Simulation summary

At the r²SCAN level, RhBiSr3O6 (space group #167) shows a rms displacement at 298 K (Sr, c) of 0.079 Å, a rms displacement at 298 K (Sr, perpendicular to c) of 0.078 Å, a rms displacement at 298 K (Bi, c) of 0.067 Å, a rms displacement at 298 K (Bi, perpendicular to c) of 0.076 Å, a rms displacement at 298 K (Rh, c) of 0.055 Å and a rms displacement at 298 K (Rh, perpendicular to c) of 0.059 Å.
According to r²SCAN, Mg2Ca2As2O (space group #139) has a rms displacement at 298 K (O, c) of 0.087 Å and a rms displacement at 298 K (O, perpendicular to c) of 0.075 Å.